Simulation summary

| Compound | Symmetry | Functional | Result |
|---|---|---|---|
| CoInSn<sub>2</sub>Te | P4/mmm | r2SCAN+rVV10 | nearest neighbours (Co–Sn) 2.45 Å; nearest neighbours (Co–In) 2.51 Å; nearest neighbours (In–Te) 3.47 Å |
| Sr<sub>3</sub>Fe<sub>2</sub>(SeO<sub>3</sub>)<sub>6</sub> | R-3c | r2SCAN+U | nearest neighbours (Se–O) 1.67 Å; nearest neighbours (Fe–O) 2.02 Å; nearest neighbours (Sr–O) 2.58 Å |
| Pd<sub>8</sub>Zn<sub>3</sub>P<sub>2</sub> | Cmmm | r²SCAN | nearest neighbours (Pd–P) 2.38 Å; nearest neighbours (Pd–Zn) 2.58 Å |
| Na<sub>2</sub>CuMnF<sub>8</sub> | C2/m | r2SCAN+U | nearest neighbours (Mn–F) 1.80 Å; nearest neighbours (Cu–F) 1.81 Å; nearest neighbours (Na–F) 2.21 Å |
| Ba6In2Bi | Immm | r²SCAN | nearest neighbours (In–In) 3.06 Å; nearest neighbours (Ba–In) 3.50 Å; nearest neighbours (Ba–Bi) 3.75 Å |
| NiUCl6 | C2/m | r2SCAN+U+rVV10 | nearest neighbours (Ni–Cl) 2.41 Å; nearest neighbours (U–Cl) 2.61 Å |
| Zr4Rh3Cu | Pmmm | r²SCAN | nearest neighbours (Zr–Rh) 2.81 Å; nearest neighbours (Zr–Cu) 2.82 Å |
| face-centered cubic Ar | - | r2SCAN+rVV10 | nearest neighbours (Ar–Ar) 3.67 Å |
| Rb<sub>6</sub>KO<sub>4</sub> | P6<sub>3</sub>mc | r2SCAN+rVV10 | nearest neighbours (K–O) 2.50 Å; nearest neighbours (Rb–O) 2.70 Å |
| ScMoF<sub>6</sub> | Fm-3m | r2SCAN+U | nearest neighbours (Sc–F) 2.01 Å; nearest neighbours (Mo–F) 2.06 Å |
| pyrochlore Nd<sub>2</sub>Ru<sub>2</sub>O<sub>7</sub> | - | r²SCAN | nearest neighbours (Ru–O) 2.02 Å; nearest neighbours (Nd–O) 2.25 Å |
| Li<sub>3</sub>Ca<sub>2</sub>TaO<sub>6</sub> | C2/m | r²SCAN | nearest neighbours (Ta–O) 2.00 Å; nearest neighbours (Li–O) 2.02 Å; nearest neighbours (Ca–O) 2.31 Å |
| LaPt<sub>2</sub>Ga | Pnma | r²SCAN | nearest neighbours (Pt–Ga) 2.48 Å; nearest neighbours (La–Pt) 3.06 Å |
| Y4Pd12Si | Im-3m | r²SCAN | nearest neighbours (Pd–Si) 2.32 Å; nearest neighbours (Pd–Pd) 2.79 Å; nearest neighbours (Y–Pd) 2.96 Å |
| C14H26AuF6N10Ni2O4P | P-1 | r2SCAN+rVV10 | nearest neighbours (Ni–N) 2.01 Å |
| Ni<sub>12</sub>ZnSb<sub>3</sub> | P4/mmm | r²SCAN | nearest neighbours (Ni–Ni) 2.49 Å; nearest neighbours (Ni–Zn) 2.49 Å; nearest neighbours (Ni–Sb) 2.57 Å |